Simulation summary

Calculations on substitutional As on the Si site in Si2N2O glass with HSE06 (remark: this method failed its lab check in oxides; a learned potential made the glass) yield a standard deviation over sites of the transition level above valence band (+1/0) of 0.88 eV, a standard deviation over sites of the transition level above valence band (0/-1) of 0.57 eV and a standard deviation over sites of the transition level above valence band (+1/-1) of 0.69 eV.

Calculations on CoMnN2 (I-42d) with r2SCAN yield a formation energy of -0.25 eV per atom.

Calculations on H6 Na2 O6 Pd1 (P-3, #147) with r²SCAN+rVV10 yield an electron mass (in the ab plane) of 2.2 m_e and an electron mass (along c) of 1.4 m_e.

With r²SCAN with HSE06 band edges, we obtain for H at an interstitial site in Cu1 Pt2 S4 (P2/m, #10) (in the growth that favours it most) a formation energy with Fermi level at valence band top (charge +1) of 0.51 eV, a formation energy with Fermi level at valence band top (charge 0) of 1.40 eV and a formation energy with Fermi level at valence band top (charge -1) of 2.46 eV.

With r²SCAN+rVV10, we obtain for Ag1 Al1 I4 (I-4, #82) a nearest neighbours (Al–I) of 2.55 Å and a nearest neighbours (Ag–I) of 2.83 Å.

With r2SCAN, we obtain for Al1 Be4 Np2 Si3 (P-4m2, #115) a net magnetic moment of 0.83 μB per atom.

Calculations on Ge3 Pd2 Pr3 (Cmcm, #63) (no spin) with r2SCAN yield a formation energy of -0.98 eV per atom.

Calculations on Au1 Ge1 In2 Sr1 (I4mm, #107) with r2SCAN yield a density of states within about 0.4 eV of the Fermi level of 0.262 states/eV per atom.

With r2SCAN, we obtain for substitutional N on the O site in α-quartz germania a transition level above valence band (+1/0) of 0.58 eV and a transition level above valence band (0/-1) of 2.62 eV.

Calculations on Sc2Pt4InSi (Amm2) with r2SCAN yield a states at the Fermi level of 0.24 per eV per atom.

Calculations on Sc1 Ti5 (P-62m, #189) with r2SCAN yield a field gradient Vzz (Sc) of 2.38 ×10²¹ V/m², a field gradient's asymmetry (Sc) of 0.00, a quadrupole coupling size (Sc) of 12.6 MHz and a highest NQR line (Sc) of 2.71 MHz.

Calculations on Sr2BiIn3O8 (R3m) with r2SCAN yield an electron mass (in the ab plane) of 0.65 m_e and an electron mass (along c) of 0.82 m_e.